Simulation summary

Formula	Space group	Functional	Result
NiRhTe4	P2/m	r2SCAN+rVV10	unit cell volume (Z = 1) 140.3 Å³
SrLa2Cu3Ag3	P-62m	PET-OMat-S (machine-learned potential)	unit-cell volume (Z = 1) 212.1 Å³; volume per atom 23.56 Å³